Calculated properties

| compound | symmetry | case | theory | remark | result |
|---|---|---|---|---|---|
| Y4MgAg5 | No. 123 | - | r2SCAN | - | L* (CIELAB colour) 78; redness (a*) 1; yellowness (b*) 8; CIELAB chroma 8 |
| CdSnGeZnO4 | No. 6 | +4.5% [010]/[001] shear strain | PBE0+SOC | - | calculated band gap 2.37 eV |
| Pt2B | No. 194 | Hf-for-Pt substitution (Hf_{Pt}), dopant: Hf, 2.78% | r2SCAN | - | lattice constant a 2.952 angstrom; unit-cell edge length c 10.28 angstrom; average bond length at the dopant site (3 nearest neighbors) 2.593 angstrom; atomic volume change ΔΩ/Ω0 1.192 % |
| Nb3W2 | R-3m | - | vdW-DF3-opt2 | - | mean density of states in a window of roughly ±0.2 eV centred on EF 0.750 states/eV per atom |
| WP2Se7 | No. 2 | - | r²SCAN+rVV10 | - | density 5.04 g/cm^3; decomposition energy (negative if stable) 38 meV per atom; cohesive energy (E_coh) 3.62 eV/atom |
| VNbO4 | No. 13 | (001)-oriented surface, 5.0 Å thick layer | HSE06 | - | maximum local spin moment 1.590 Bohr magnetons |
| chalcopyrite GaAs0.5P0.5 | No. 122 | Mg-for-Ga substitution (Mg_{Ga}), defect formation energy minimized over growth conditions | r²SCAN with HSE06 band edges | - | defect formation energy at the valence band maximum (q = 0) 1.25 eV; defect formation energy at the valence band maximum (q = -1) 1.29 eV |
| Ti0.39Al0.3W0.25Ta0.06 metallic glass | - | - | r2SCAN | a learned potential made the glass; some cells are partly ordered | density 8.41 g/cm^3 |
| Cu3Zn(OH)6Cl2 | R-3m | - | r2SCAN | - | shortest O–H bond length 0.98 angstrom; shortest Cu–O bond length 1.98 angstrom; shortest H–Cl bond length 2.10 angstrom; shortest Zn–O bond length 2.11 angstrom |
| HfIr2Zn | P4/mmm | - | r2SCAN | - | DOS at the Fermi level (SOC included) 0.19 per eV per atom; cohesive energy with SOC 5.84 eV/atom |
| InGa3N4(010) [wurtzite (11-20)]/silver chloride (100) interface | - | - | r²SCAN+rVV10 with HSE06 band edges | - | valence-band edge of InGa3N4 above that of AgCl 0.344 eV; conduction-band edge of InGa3N4 above that of AgCl 0.173 eV |
| ScInSe2 | R3m | Pr on In's site | r²SCAN+rVV10 with HSE06 band edges | further charges may be stable; 4f levels left out | (2+/0) level relative to the valence band maximum 0.02 eV; (2+/0) level's depth below the conduction band minimum 0.38 eV |